Calculated properties

Within PBEsol, La2PtGe2 (space group I41/amd) is found to have a net moment of 0.00 μB per formula unit.